hybrid DFT (HSE06) predicts that orthorhombic AgSbSe [No. 62] has a calculated direct gap E_g,dir of 0.621 eV and a reciprocal of the direction-averaged inverse hole effective mass of 0.171 mₑ.
hybrid DFT (HSE06) gives a V(Li) center in hexagonal Li3P [No. 194] (crystallographic site 4f, x/a = 1/3, y/b = 2/3, z/c = 0.58) a (0/-1) acceptor level above the valence band of 0.13 eV and a (0/-1) acceptor level below the conduction band of 1.17 eV.